Computed values

According to r2SCAN, Dy3NiAlS7 (P63) (at 300 K) has an intragrain lattice thermal conductivity along a for a grain size of 100 nm of 1.0 W/(m K), a phonon thermal conductivity in the b direction inside one 100 nm grain of 1.0 W/(m K) and a lattice thermal conductivity along the c axis within a single 100 nm grain of 1.7 W/(m K).

According to r2SCAN, Ba₂Mg₃F₁₀ (C2/m) (absolute temperature 300 K) has an intragrain lattice thermal conductivity along a for a grain size of 100 nm of 1.5 W/(m K), a phonon thermal conductivity in the b direction inside one 100 nm grain of 1.7 W/(m K) and a lattice thermal conductivity along the c axis within a single 100 nm grain of 1.2 W/(m K).

At the r2SCAN+rVV10 level, FeS (Cmme) (at 300 K) shows an intragrain lattice thermal conductivity along a for a grain size of 100 nm of 12 W/(m K), a phonon thermal conductivity in the b direction inside one 100 nm grain of 12 W/(m K) and a lattice thermal conductivity along the c axis within a single 100 nm grain of 1.3 W/(m K).

At the r2SCAN level, BaCaGe (Pnma) (absolute temperature 600 K) shows an intragrain lattice thermal conductivity along a for a grain size of 100 nm of 0.51 W/(m K), a phonon thermal conductivity in the b direction inside one 100 nm grain of 0.64 W/(m K) and a lattice thermal conductivity along the c axis within a single 100 nm grain of 0.59 W/(m K).

At the r2SCAN level, Sr2ZnSi2O7 (P-421m) (at 600 K) shows an intragrain lattice thermal conductivity along a for a grain size of 100 nm of 1.4 W/(m K), a phonon thermal conductivity in the b direction inside one 100 nm grain of 1.4 W/(m K) and a lattice thermal conductivity along the c axis within a single 100 nm grain of 1.1 W/(m K).

According to r2SCAN, Zr₃O₃N₂ (Cm) (absolute temperature 300 K) has an intragrain lattice thermal conductivity along a for a grain size of 100 nm of 5.6 W/(m K), a phonon thermal conductivity in the b direction inside one 100 nm grain of 8.1 W/(m K) and a lattice thermal conductivity along the c axis within a single 100 nm grain of 7.8 W/(m K).

At the r2SCAN level, chalcopyrite silver thiogallate (I4̄2d) (absolute temperature 300 K) shows an intragrain lattice thermal conductivity along a for a grain size of 100 nm of 0.83 W/(m K), a phonon thermal conductivity in the b direction inside one 100 nm grain of 0.83 W/(m K) and a lattice thermal conductivity along the c axis within a single 100 nm grain of 0.75 W/(m K).

According to r2SCAN, NaPr₂OsO₆ (P2₁/c) (absolute temperature 600 K) has an intragrain lattice thermal conductivity along a for a grain size of 100 nm of 1.7 W/(m K), a phonon thermal conductivity in the b direction inside one 100 nm grain of 1.7 W/(m K) and a lattice thermal conductivity along the c axis within a single 100 nm grain of 1.5 W/(m K).

At the r2SCAN+rVV10 level, Er₆CoBr₁₀ (P1̄) (absolute temperature 600 K) shows an intragrain lattice thermal conductivity along a for a grain size of 100 nm of 0.52 W/(m K), a phonon thermal conductivity in the b direction inside one 100 nm grain of 0.42 W/(m K) and a lattice thermal conductivity along the c axis within a single 100 nm grain of 0.40 W/(m K).

According to r2SCAN, barium tungstate-II (absolute temperature 300 K) has an intragrain lattice thermal conductivity along a for a grain size of 100 nm of 1.1 W/(m K), a phonon thermal conductivity in the b direction inside one 100 nm grain of 1.3 W/(m K) and a lattice thermal conductivity along the c axis within a single 100 nm grain of 0.86 W/(m K).

At the r2SCAN level, Sr₄MgSi₂N₆ (Fddd) (absolute temperature 300 K) shows an intragrain lattice thermal conductivity along a for a grain size of 100 nm of 5.6 W/(m K), a phonon thermal conductivity in the b direction inside one 100 nm grain of 2.2 W/(m K) and a lattice thermal conductivity along the c axis within a single 100 nm grain of 2.0 W/(m K).

At the r2SCAN level, stillwellite-type barium borophosphate (absolute temperature 600 K) shows an intragrain lattice thermal conductivity along a for a grain size of 100 nm of 0.91 W/(m K), a phonon thermal conductivity in the b direction inside one 100 nm grain of 0.91 W/(m K) and a lattice thermal conductivity along the c axis within a single 100 nm grain of 2.9 W/(m K).